Simulation summary

| Formula | Space group | Theory | Result |
|---|---|---|---|
| V4GaSiN2 | P-6m2 | r2SCAN | conventional cell volume (Z = 1) 91.12 Å³ |
| C15 CaNi<sub>2</sub> | Fd-3m, cubic | PBE | unit cell volume 372.7 Å³; number of formula units Z 8 |
| Ta<sub>3</sub>Pt<sub>3</sub>Cu<sub>4</sub> | P3m1, trigonal | MACE-MPA-0 (machine-learned potential) | conventional cell volume 151.5 Å³; number of formula units Z 1 |
| SnCdO<sub>2</sub> | P4mm, tetragonal | rVV10 | unit cell volume 71.73 Å³; number of formula units Z 1 |
| TiIrBr6 | C2 | PBE+D3(BJ) | volume of the conventional unit cell 422.6 Å³; number of formula units Z 2; volume per atom 26.41 Å³ |
| Mg<sub>4</sub>CdIn<sub>2</sub>Ga<sub>4</sub>O<sub>8</sub>(PO<sub>4</sub>)<sub>4</sub> | C2/m, monoclinic | r2SCAN+rVV10 | unit cell volume (78 atoms) 840.1 Å³ |
| La<sub>2</sub>AgGe<sub>3</sub>Si<sub>3</sub> | Amm2, orthorhombic | revPBE | conventional cell volume 405.5 Å³; number of formula units Z 2 |
| V<sub>12</sub>Al<sub>3</sub>C<sub>8</sub> | P6<sub>3</sub>/mcm, hexagonal | r2SCAN | unit-cell volume 495.9 Å³; number of formula units Z 2 |
| defect chalcopyrite CdGa<sub>2</sub>Te<sub>4</sub> | I-4, tetragonal | LDA | unit cell volume (Z = 2) 421.7 Å³ |
| Ag<sub>5</sub>CdBeAl<sub>5</sub>Te<sub>12</sub> | C2, monoclinic | HSEsol | conventional cell volume (48 atoms) 1408 Å³ |
| La2YAlO6 | Fm-3m | LAK | volume of the unit cell (40 atoms) 531.6 Å³ |
| Sn<sub>2</sub>S<sub>3</sub>Se | Pmc2<sub>1</sub>, orthorhombic | SevenNet-0+D3(BJ) (machine-learned potential) | unit cell volume 278.0 Å³; number of formula units Z 2; volume per atom 23.17 Å³ |
| BaSrIn<sub>2</sub>O<sub>5</sub> | Cm, monoclinic | PBE | cell volume V 611.5 Å³; number of atoms in the cell 36 |
| IrNiSi<sub>2</sub> | Pmm2, orthorhombic | PET-OMat-S (machine-learned potential) | unit cell volume (Z = 1) 51.16 Å³ |
| Ti<sub>2</sub>CrRh | P4/mmm, tetragonal | r2SCAN | conventional cell volume (4 atoms) 57.48 Å³ |
| Sc<sub>4</sub>C<sub>2</sub>STe | Amm2, orthorhombic | r2SCAN | volume of the conventional unit cell 267.8 Å³; number of formula units Z 2; volume per atom 16.74 Å³ |
| Ti3N | Cmmm | MACE-MPA-0 (machine-learned potential) | conventional cell volume 110.3 Å³; number of formula units Z 2 |
| In<sub>2</sub>Ir<sub>2</sub>O<sub>7</sub> | Fd-3m, cubic | r2SCAN | conventional cell volume 1002 Å³; number of atoms in the cell 88 |
| Cu<sub>4</sub>FeS<sub>5</sub> | Imm2, orthorhombic | PBE | conventional cell volume (Z = 2) 355.8 Å³ |
| MnPd3Ge2 | Pmc21 | r2SCAN | cell volume 182.9 Å³; number of formula units Z 2 |
| NiPd4Se | C2/m | MACE-MPA-0 (machine-learned potential) | unit cell volume 180.5 Å³; number of formula units Z 2; volume per atom 15.04 Å³ |
| Ba<sub>2</sub>SrZr<sub>3</sub>O<sub>9</sub> | Cmmm, orthorhombic | PBE | unit cell volume 453.6 Å³; number of atoms in the cell 30 |
| Sc<sub>2</sub>CBrCl | P3m1, trigonal | r2SCAN+rVV10 | unit cell volume (Z = 1) 94.85 Å³ |
| W<sub>7</sub>Mo<sub>4</sub>Tc<sub>2</sub>Pb | P4/nmm, tetragonal | r2SCAN+rVV10 | unit cell volume (56 atoms) 917.8 Å³ |